First-principles data

Within r2SCAN, Sr2TiO3F2 [No. 129] is found to have a vibrational entropy (50 K) of 13.6 J/(mol K), a vibrational entropy (100 K) of 52.0 J/(mol K), a vibrational entropy (200 K) of 128.8 J/(mol K), a vibrational entropy (298 K) of 189.6 J/(mol K), a vibrational entropy (600 K) of 315.2 J/(mol K) and a vibrational entropy (1000 K) of 413.6 J/(mol K). Ti3Ag [P63/mmc] was studied in PBEsol+DMFT, where its electronic heat capacity coefficient γ equals 24.996 mJ/(mol K²). amorphous Zr0.66Si0.34 was studied in r2SCAN (remark: a learned potential made the glass), where its states at Fermi level equals 0.74 per eV per atom and its bare Sommerfeld coefficient equals 2.0 ×10⁻⁴ k_B/K per atom. Within r2SCAN, harmonic, at constant volume, Pt [P63/mmc] is found to have a harmonic heat capacity at 298 K by r2SCAN of 24.3 J/(mol K). Measurements on Pt (fcc, Fm-3m) find a heat capacity of 26.1 J/(mol K) (293 K). Within r2SCAN, ordered Hf0.75Ti0.25Zn3 [No. 123] is found to have an energy above hull of 28 meV/atom, a cohesive energy of 2.80 eV/atom, a states at Fermi level of 0.56 per eV per atom, an unenhanced Sommerfeld coefficient of 5.24 mJ/(mol K²), a density of 9.07 g/cm³ and a formation energy with spin-orbit coupling of -0.215 eV/atom. Co2Ni3Al4 [Pmmm] was studied in PBEsol+DMFT, where its electronic heat capacity coefficient γ equals 118.89 mJ/(mol K²). Within PET-MAD, harmonic, at constant volume, on a structure that the potential relaxed and DFT didn't, SnIrS4 [No. 12] is found to have a harmonic heat capacity at 298 K by a learned potential of 135.0 J/(mol K). ziesite (copper(II) pyrovanadate) (Cu2V2O7) was studied in r2SCAN, where its vibrational entropy (50 K) equals 20 J/(mol K), its vibrational entropy (100 K) equals 64 J/(mol K), its vibrational entropy (200 K) equals 153 J/(mol K), its vibrational entropy (298 K) equals 226 J/(mol K), its vibrational entropy (600 K) equals 386 J/(mol K) and its vibrational entropy (1000 K) equals 517 J/(mol K). MgNi2Ga2 [No. 127] was studied in r2SCAN, where its energy above hull equals 70 meV/atom, its cohesive energy equals 3.66 eV/atom, its states at Fermi level equals 0.29 per eV per atom, its unenhanced Sommerfeld coefficient equals 3.45 mJ/(mol K²) and its density equals 6.94 g/cm³. amorphous Zn0.28Ga0.27In0.23Sn0.22O1.47 was studied in r2SCAN+rVV10 (remark: a learned potential made the glass), where its vibrational entropy at 300 K equals 2.55 k_B per atom and its zero-point energy equals 64.7 meV/atom. zircon-type yttrium orthovanadate (YVO4) (element: V) was studied in r2SCAN+U, harmonic, where its ratio of the lowest phonon gap's upper edge to its lower (1 if there is no gap) by r2SCAN+U equals 1.51, its zero-point energy by r2SCAN+U equals 72.6 meV per atom, its vibrational entropy at 298 K by r2SCAN+U equals 115.2 J/(mol K), its mean frequency of V's vibrations by r2SCAN+U equals 431 cm⁻¹, its mean force constant of V by r2SCAN+U equals 819 N/m and its root-mean-square displacement of V along one axis at 0 K by r2SCAN+U equals 0.0367 Å. BaPt2Si [Pnma] was studied in r2SCAN, where its energy above hull equals 25 meV/atom, its cohesive energy equals 5.50 eV/atom, its states at Fermi level equals 0.27 per eV per atom, its unenhanced Sommerfeld coefficient equals 2.56 mJ/(mol K²), its density equals 10.19 g/cm³ and its formation energy with spin-orbit coupling equals -0.942 eV/atom.